Computed values

r2SCAN meta-GGA gives hexagonal Sc3Ru3AsP2 in P-62m a Sc-3d N(EF) per eV per Sc atom of 0.37, a Ru-4d N(EF) per eV per Ru atom of 0.43, an As-4s N(EF) per eV per As atom of 0.029, an As-4p N(EF) per eV per As atom of 0.19 and a P-3p N(EF) per eV per P atom of 0.049.

r2SCAN meta-GGA gives orthorhombic MgZr5Ru6 in Immm a Zr-4d N(EF) per eV per Zr atom of 0.24 and a Ru-4d N(EF) per eV per Ru atom of 0.25.

r2SCAN meta-GGA predicts that tetragonal Mg2VRh3 in P4/mmm has a V-3d N(EF) per eV per V atom of 1.49 and a Rh-4d N(EF) per eV per Rh atom of 0.60.

r²SCAN+rVV10 predicts that triclinic In4Sn4Bi3 in P-1 has an In-5s N(EF) per eV per In atom of 0.095, an In-5p N(EF) per eV per In atom of 0.33, a Sn-5s N(EF) per eV per Sn atom of 0.080, a Sn-5p N(EF) per eV per Sn atom of 0.43, a Bi-6s N(EF) per eV per Bi atom of 0.051 and a Bi-6p N(EF) per eV per Bi atom of 0.39.

r2SCAN meta-GGA predicts that tetragonal Ca2MgAg3Sn4 in P-4m2 has a Ca-3d N(EF) per eV per Ca atom of 0.25, an Ag-4d N(EF) per eV per Ag atom of 0.062, a Sn-5s N(EF) per eV per Sn atom of 0.047 and a Sn-5p N(EF) per eV per Sn atom of 0.50.

r2SCAN meta-GGA gives Sc2Zn2Sn in P4/mbm a Sc-3d N(EF) per eV per Sc atom of 0.62, a Zn-3d N(EF) per eV per Zn atom of 0.010, a Sn-5s N(EF) per eV per Sn atom of 0.016 and a Sn-5p N(EF) per eV per Sn atom of 0.11.

r2SCAN meta-GGA predicts that Sc5Zr in P-62m has a Sc-3d N(EF) per eV per Sc atom of 0.79 and a Zr-4d N(EF) per eV per Zr atom of 1.27.

r2SCAN meta-GGA gives orthorhombic Co5RhGa6 in Cmmm a Co-3d N(EF) per eV per Co atom of 0.42, a Rh-4d N(EF) per eV per Rh atom of 0.25, a Ga-4s N(EF) per eV per Ga atom of 0.012 and a Ga-4p N(EF) per eV per Ga atom of 0.12.

r²SCAN+rVV10 gives monoclinic Y6SnSb2Te3 in C2/m a Te-5p N(EF) per eV per Te atom of 0.067.

r2SCAN meta-GGA predicts that trigonal LaPdSbH in P3m1 has a La-5d N(EF) per eV per La atom of 0.25, a La-4f N(EF) per eV per La atom of 0.055, a Pd-4d N(EF) per eV per Pd atom of 0.21, a Sb-5s N(EF) per eV per Sb atom of 0.002, a Sb-5p N(EF) per eV per Sb atom of 0.21 and a H-1s N(EF) per eV per H atom of 0.071.

r2SCAN meta-GGA gives SrAu6InSb2 in Cmcm a Sr-4d N(EF) per eV per Sr atom of 0.20, an Au-5d N(EF) per eV per Au atom of 0.068, an In-5s N(EF) per eV per In atom of 0.069, an In-5p N(EF) per eV per In atom of 0.53, a Sb-5s N(EF) per eV per Sb atom of 0.021 and a Sb-5p N(EF) per eV per Sb atom of 0.32.

r2SCAN meta-GGA gives orthorhombic Y6C4Te in Cmcm an Y-4d N(EF) per eV per Y atom of 0.18, a C-2p N(EF) per eV per C atom of 0.27, a Te-5s N(EF) per eV per Te atom of 0.005 and a Te-5p N(EF) per eV per Te atom of 0.034.